Simulation summary

Q: What does r2SCAN give for Mg2Pt3Ge (R-3m)?
A: The lightness in the CIE L*a*b* color space is 83, the a* coordinate in CIELAB color space is -4, the CIELAB b* is 4 and the chroma C* is 6.

Q: What does vdW-DF-cx give for Pd3S (Cmcm)?
A: The electronic DOS in a window of about ±0.2 eV centered on the Fermi energy is 0.387 states/eV per atom.